Calculated properties

With r2SCAN, we obtain for Bi2O2Se (P-3) a net magnetic moment of 0.00 μB/formula unit.

Calculations on Cu2GeTe4Zn (I-42m) with HSE06 yield a net magnetic moment of 0.00 μB/formula unit.

Calculations on O3SiSr (Pm-3m) with r²SCAN+rVV10 yield a net magnetic moment of 0.00 μB/formula unit.

With HSE06, we obtain for Li4Cr3MoO8 (R-3m) a net magnetic moment of 6.00 μB/formula unit.

Calculations on Nb2PtSe6 (P-3m1) with r2SCAN (remark: the magnetic order is undecided) yield a net magnetic moment of 1.81 μB/formula unit.

Calculations on Ce2CuGa3Pd4 (P-4m2) with PBEsol+SOC (remark: another spin order may be lower) yield a net magnetic moment of 1.26 μB/formula unit.

With PBE, we obtain for C6Cr12La (R-3m) a net magnetic moment of 0.00 μB/formula unit.

With r²SCAN+rVV10, we obtain for Ca3F3N (Pm-3m) a net magnetic moment of 0.00 μB/formula unit.

Calculations on UPSe (P4/nmm) with BEEF-vdW yield a net magnetic moment of 2.39 μB/formula unit.

With r2SCAN, we obtain for O3Tc (P4/nmm) a net magnetic moment of 0.00 μB/formula unit.

Calculations on Au3V (Pm-3m) with PBEsol (remark: other calculations of this phase find no net moment) yield a net magnetic moment of 3.41 μB/formula unit.

With r²SCAN+rVV10, we obtain for Be2C6N6Os (Immm) a net magnetic moment of 0.00 μB/formula unit.